Crystal  Symmetry  Case  Functional  Ce(III) 5d level depth below EC (est.) [eV]
monoclinic Rb2GdThO3N  Pm, No. 6  -  r2SCAN+U, at the ground state's structure  0.12
monoclinic Li2Ba2Mg2Al2GeSiN8  C2, No. 5  -  PBEsol, at the ground state's structure  0.81
orthorhombic BaLuGaSe4  Pnma, No. 62  -  r2SCAN+U, at the ground state's structure  0.09
hexagonal LaSiO3F  P-62c, No. 190  -  r2SCAN+U, at the ground state's structure  0.95
Lu3YO6  R-3  -  r2SCAN+U, at the ground state's structure  0.03
monoclinic Li2GdSiO3N  Cm, No. 8  -  r2SCAN+U, at the ground state's structure  0.79
cubic YAlO3  Ia-3, No. 206  site: Y1  r2SCAN+U, at the ground state's structure  0.73
CaGa2B2O7  Cmcm  -  r2SCAN+U, at the ground state's structure  0.09
cubic GdAlO3  Ia-3, No. 206  -  PBEsol, at the ground state's structure  0.53
orthorhombic Gd3GaO6  Cmc21, No. 36  -  r2SCAN+U, at the ground state's structure  -0.03
tetragonal BaY2AlO4N  I4/mcm, No. 140  -  PBEsol, at the ground state's structure  0.73
orthorhombic Gd2O2(CO3)  Pnma, No. 62  -  PBEsol, at the ground state's structure  0.52
monticellite (CaMgSiO4)  -  -  r2SCAN+U, at the ground state's structure  0.95
La2Si2O7  C2/m  -  r2SCAN+U, at the ground state's structure  0.46